Simulation summary

## FeLi2Cs2O4 (C2/m)
r²SCAN results
cell volume V (Z = 4): 578.5 Å³
volume per atom: 16.07 Å³

## NaTaO3 (Cmmm)
r²SCAN results
cell volume V (Z = 4): 256.3 Å³

## MnK2F8 (Pnma)
r²SCAN+rVV10 results
cell volume V: 566.3 Å³
number of formula units Z: 4

## Pt3FeSc4 (P4/mmm)
r²SCAN results
cell volume V: 139.0 Å³
number of formula units Z: 1

## SnIn5Sb3Te (P1)
PET-OMat-S (machine-learned potential) results
cell volume V: 371.8 Å³
number of formula units Z: 1
volume per atom: 37.18 Å³

## TiSn4S9Se (Cm)
r²SCAN+D3(BJ) results
cell volume V (Z = 2): 680.9 Å³

## Zn5Pt4Ir (P4/mmm)
r²SCAN results
cell volume V: 140.5 Å³
number of atoms in the cell: 10

## La8Ir3 (R-3)
MACE-MPA-0 (machine-learned potential) results
cell volume V (hexagonal axes): 1088 Å³
number of atoms in the cell: 33

## ScTe3 (Cmcm)
rVV10 results
cell volume V: 470.2 Å³
number of atoms in the cell: 16

## rock-salt indium monophosphide (Fm-3m)
HSE06 results
cell volume V (Z = 4): 164.5 Å³
volume per atom: 20.56 Å³

## B4N3P (Pmm2)
PBE+D3(BJ) results
cell volume V: 84.25 Å³
number of atoms in the cell: 8
volume per atom: 10.53 Å³

## MoNb3Si2 (Fmm2)
PET-MAD-S 1.6 (machine-learned potential) results
cell volume V (Z = 4): 378.9 Å³
volume per atom: 15.79 Å³

## Co2Mo (P63/mmc)
MACE-MPA-0 (machine-learned potential) results
cell volume V (Z = 4): 145.3 Å³
volume per atom: 12.11 Å³

## IrCoFe2 (P4/mmm)
r²SCAN results
cell volume V: 50.16 Å³
number of atoms in the cell: 4

## SnCd4SiO8 (P2/m)
optB88-vdW results
cell volume V: 172.5 Å³
number of formula units Z: 1
volume per atom: 12.32 Å³

## BaSeO4 (Pnma)
r²SCAN+rVV10 results
cell volume V (Z = 4): 371.3 Å³
volume per atom: 15.47 Å³

## AuAgSn2 (P-3m1)
LDA results
cell volume V (4 atoms): 87.54 Å³
volume per atom: 21.88 Å³

## Ba4SbTe2I (I4/mmm)
HSE06 results
cell volume V (16 atoms): 711.8 Å³
volume per atom: 44.49 Å³

## Au2RbCsBr2F4 (Cm)
PBEsol results
cell volume V: 547.6 Å³
number of formula units Z: 2

## ZnMgSiS4 (Imma)
PBEsol results
cell volume V (28 atoms): 504.8 Å³
volume per atom: 18.03 Å³

## AgLi5S3 (C2/c)
r²SCAN results
cell volume V: 583.9 Å³
number of atoms in the cell: 36

## rock-salt HfC (Fm-3m)
vdW-DF-cx results
cell volume V: 99.03 Å³
number of atoms in the cell: 8

## HfV2CN2 (P3m1)
PBE results
cell volume V (Z = 1): 59.54 Å³
volume per atom: 9.924 Å³

## NbVRu4Zn2 (P4/mmm)
r²SCAN results
cell volume V (Z = 1): 111.9 Å³